Computed values

Formula, Space group, Functional, Remark, Result
orthorhombic CdAlSbTe, No. 29, r2SCANh, -, calculated Eg (direct) 2.07 eV; calculated band gap with SOC 1.86 eV; ρ 5.07 g/cm³; decomposition energy (negative if stable) 14 meV per atom
MgFe2Cr3O8, Cm, HSE06, -, calculated Eg (direct) 2.07 eV
monoclinic Cu2Al2Te3S, No. 5, HSE06, -, calculated Eg (direct) 2.05 eV
tetragonal RuOCl4, No. 79, HSE06+D3, -, calculated Eg (direct) 2.24 eV; ρ 3.00 g/cm³; decomposition energy (negative if stable) 122 meV per atom
orthorhombic Bi3AuO6, No. 36, HSE06, -, calculated Eg (direct) 2.86 eV; calculated band gap with SOC 2.73 eV; calculated Eg^dir (with SOC) 2.79 eV
monoclinic ZnGa2Cl6, No. 15, HSE06, -, calculated Eg (direct) 4.63 eV; calculated band gap with SOC 4.63 eV
ilesite (MnSO4·4H2O), -, HSE06, -, calculated Eg (direct) 5.55 eV
trigonal Mg4CdZnSbAs3, No. 156, HSE06, -, calculated Eg (direct) 0.87 eV
monoclinic ZnAl2Se2S2, No. 6, r2SCAN, -, calculated Eg (direct) 2.48 eV
orthorhombic MgCrBO4, No. 62, HSE06, -, calculated Eg (direct) 5.21 eV
tetragonal HgZnSe2, No. 122, HSE06, -, calculated Eg (direct) 1.00 eV; calculated band gap with SOC 0.89 eV; calculated Eg^dir (with SOC) 0.89 eV
K3LuSb2O6, P-3m1, HSE06, -, calculated Eg (direct) 4.23 eV; calculated band gap with SOC 3.71 eV; calculated Eg^dir (with SOC) 4.16 eV
C14H8AgN3O3, P-1, HSE06, -, calculated Eg (direct) 2.84 eV; calculated band gap with SOC 2.83 eV
monoclinic Cs2ErInBr6, No. 14, HSEsol, 4f levels left out, calculated Eg (direct) 3.88 eV; calculated band gap with SOC 3.74 eV
monoclinic Bi2CuMnO6, No. 5, HSE06, -, calculated Eg (direct) 2.20 eV
monoclinic C12H12B2N4, No. 14, HSE06, -, calculated Eg (direct) 4.13 eV; calculated band gap with SOC 4.00 eV
spinel CdAl2O4, -, HSE06, -, calculated Eg (direct) 4.48 eV
monoclinic Bi7AlSi8O28, No. 5, r2SCANh, -, calculated Eg (direct) 3.66 eV; calculated band gap with SOC 3.12 eV; ρ 6.28 g/cm³; decomposition energy (negative if stable) 73 meV per atom
monoclinic Cs2YGaBr6, No. 14, HSE06, -, calculated Eg (direct) 3.99 eV; calculated band gap with SOC 3.95 eV
Rb3Mn2Br5Cl2, I4/mmm, HSE06, -, calculated Eg (direct) 4.80 eV
LaBiMn2O6, Pmc21, HSE06, -, calculated Eg (direct) 1.50 eV; calculated band gap with SOC 1.45 eV
orthorhombic BaEr2CoO5, No. 62, HSE06, 4f levels left out, calculated Eg (direct) 3.89 eV
orthorhombic Tm(SeO3)Cl, No. 62, HSE06, 4f levels left out, calculated Eg (direct) 6.01 eV; calculated band gap with SOC 5.92 eV
tetragonal K2ZnGeTe4, No. 121, HSE06, -, calculated Eg (direct) 1.29 eV; calculated band gap with SOC 0.87 eV; calculated Eg^dir (with SOC) 1.29 eV